{"formula": "triclinic copper tungstate", "sg": "P-1", "xc": "r2SCAN+U", "volume of the conventional unit cell (Z = 2) [Å³]": 133.7}
{"formula": "WC-type osmium monoboride", "xc": "DFT (PBEsol)", "volume of the conventional unit cell [Å³]": 20.42, "number of formula units Z": 1}
{"formula": "K4H4TeS3", "sg": "P1", "xc": "r2SCAN meta-GGA", "volume of the conventional unit cell (Z = 1) [Å³]": 282.0}
{"formula": "Cu2RhAg", "sg": "P3m1", "xc": "PET-OMat-S (machine-learned potential)", "volume of the conventional unit cell (4 atoms) [Å³]": 55.96, "volume per atom [Å³]": 13.99}
{"formula": "BaIr2", "sg": "Fd-3m", "xc": "r2SCAN meta-GGA", "volume of the conventional unit cell [Å³]": 488.4, "number of formula units Z": 8}
{"formula": "Pd3Ca4", "sg": "C2/m", "xc": "r2SCAN meta-GGA", "volume of the conventional unit cell [Å³]": 365.4, "number of formula units Z": 2}
{"formula": "NiCoPt", "sg": "P3m1", "xc": "SevenNet-0 (machine-learned potential)", "volume of the conventional unit cell (6 atoms) [Å³]": 76.70}
{"formula": "chalcopyrite cadmium silicon arsenide", "sg": "I-42d", "xc": "HISS", "volume of the conventional unit cell (16 atoms) [Å³]": 377.4}
{"formula": "Hg3Be3S4Se2", "sg": "P3m1", "xc": "DFT (PBEsol)", "volume of the conventional unit cell (12 atoms) [Å³]": 241.7}
{"formula": "NiYSrSe3", "sg": "C2/m", "xc": "r2SCAN meta-GGA", "volume of the conventional unit cell (Z = 4) [Å³]": 583.4}
{"formula": "InAlAsBi", "sg": "Pmm2", "xc": "PET-OMat-S (machine-learned potential)", "volume of the conventional unit cell [Å³]": 125.1, "number of atoms in the cell": 4}
{"formula": "SnTeS4", "sg": "P2/m", "xc": "PET-OMat-S+D3(BJ) (machine-learned potential)", "volume of the conventional unit cell [Å³]": 139.7, "number of atoms in the cell": 6}
{"formula": "Rh2CoFe4Mn", "sg": "P4/nmm", "xc": "r2SCAN meta-GGA", "volume of the conventional unit cell [Å³]": 202.7, "number of formula units Z": 2, "volume per atom [Å³]": 12.67}
{"formula": "Be2Cd2STe3", "sg": "P3m1", "xc": "r2SCAN meta-GGA", "volume of the conventional unit cell [Å³]": 212.0, "number of formula units Z": 1}
{"formula": "AgCuPt12Zr2", "sg": "I4/mmm", "xc": "DFT (PBEsol)", "volume of the conventional unit cell [Å³]": 491.0, "number of formula units Z": 2}
{"formula": "ScInGa2N4", "sg": "P3m1", "xc": "mBEEF", "volume of the conventional unit cell [Å³]": 105.9, "number of atoms in the cell": 8}
{"formula": "tungsten mononitride", "sg": "P63mc", "xc": "DFT (PBE)", "volume of the conventional unit cell (Z = 2) [Å³]": 47.63, "volume per atom [Å³]": 11.91}
{"formula": "BiAcRb2S4", "sg": "P2/m", "xc": "r2SCAN meta-GGA", "volume of the conventional unit cell [Å³]": 247.8, "number of formula units Z": 1}
{"formula": "PdBaCl6", "sg": "R-3m", "xc": "r2SCAN+D3(BJ)", "remark": "doubtful", "volume of the conventional unit cell (hexagonal axes) [Å³]": 602.1, "number of formula units Z": 3}
{"formula": "HfTbNa3O5", "sg": "P2/c", "xc": "r2SCAN meta-GGA", "volume of the conventional unit cell [Å³]": 1029, "number of formula units Z": 8}
{"formula": "Pb2Bi2O7", "sg": "Fd-3m", "xc": "DFT (PBE)", "volume of the conventional unit cell (Z = 8) [Å³]": 1425}
{"formula": "Sc5Sb4S", "sg": "Immm", "xc": "r2SCAN meta-GGA", "volume of the conventional unit cell (20 atoms) [Å³]": 480.0}
{"formula": "Cr3N2", "sg": "R-3m", "xc": "r2SCAN meta-GGA", "volume of the conventional unit cell (hexagonal axes, Z = 3) [Å³]": 130.8}
{"formula": "Pd3Al5", "sg": "Pmmm", "xc": "MACE-MPA-0 (machine-learned potential)", "volume of the conventional unit cell [Å³]": 117.2, "number of formula units Z": 1}
{"formula": "Y8Si", "sg": "C2/m", "xc": "r2SCAN meta-GGA", "volume of the conventional unit cell [Å³]": 2251, "number of atoms in the cell": 72}
{"formula": "V3GeN", "sg": "Cmcm", "xc": "r2SCAN meta-GGA", "volume of the conventional unit cell [Å³]": 234.6, "number of formula units Z": 4}
{"formula": "Cu2CoSiS4", "sg": "I-42m", "xc": "r2SCAN+rVV10", "volume of the conventional unit cell (16 atoms) [Å³]": 278.1, "volume per atom [Å³]": 17.38}
{"formula": "PtAuAl4", "sg": "P4/mmm", "xc": "optB88-vdW", "volume of the conventional unit cell [Å³]": 108.4, "number of formula units Z": 1}
{"formula": "cesium hexafluoroplatinate(IV)", "sg": "P-3m1", "xc": "DFT (PBEsol)", "volume of the conventional unit cell [Å³]": 165.9, "number of atoms in the cell": 9, "volume per atom [Å³]": 18.43}
{"formula": "NbTaLiNaO6", "sg": "R3", "xc": "MACE-MPA-0 (machine-learned potential)", "volume of the conventional unit cell (hexagonal axes) [Å³]": 355.3, "number of formula units Z": 3}
{"formula": "CoLaC2", "sg": "P41", "xc": "r2SCAN meta-GGA", "volume of the conventional unit cell (16 atoms) [Å³]": 215.8}
{"formula": "Fe4Mo", "sg": "I4/m", "xc": "optPBE-vdW", "volume of the conventional unit cell (Z = 2) [Å³]": 123.7}